PBEsol predicts that NbCoPb in F-43m has a unit cell volume of 213.6 Å³ and a number of formula units Z of 4.

MACE-MPA-0 (machine-learned potential) predicts that ordered Ta0.5Nb0.5P in Imm2 has a unit cell volume (8 atoms) of 124.0 Å³ and a volume per atom of 15.50 Å³.

HSE06 predicts that Cs2K2OAt2 in I4/mmm has a unit cell volume of 602.8 Å³, a number of formula units Z of 2 and a volume per atom of 43.06 Å³.

PBEsol predicts that CsIF in I4/mmm has a cell volume V of 398.9 Å³ and a number of atoms in the cell of 12.